Simulation summary

Crystal & Space group & Functional & Result \\
\hline
AgGaP$_2$S$_6$ & C2 & r2SCAN+D4 & cell volume V (Z = 2) 412.4 Å³ \\
Pt$_3$SeSBr$_2$ & Imm2 & r2SCAN meta-GGA & cell volume V 327.5 Å³; number of formula units Z 2 \\
HfZr$_3$Pd$_4$Ge$_4$ & Cm & r2SCAN meta-GGA & cell volume V 424.3 Å³; number of atoms in the cell 24 \\
Cu2GeS2Te & Imm2 & SG4 & cell volume V 243.2 Å³; number of formula units Z 2 \\
Zn$_3$O$_2$Te & Imm2 & MACE-MPA-0 (machine-learned potential) & cell volume V 196.6 Å³; number of atoms in the cell 12 \\
CsO3Br & R3m & DFT (PBEsol) & cell volume V (hexagonal axes) 294.2 Å³; number of atoms in the cell 15; volume per atom 19.62 Å³ \\
Ag8CrSn3Te4S8 & Fmm2 & r2SCAN+rVV10 & cell volume V 2492 Å³; number of formula units Z 4 \\
Au$_3$Ge & Pm$\bar{3}$m & WC & cell volume V (4 atoms) 69.89 Å³ \\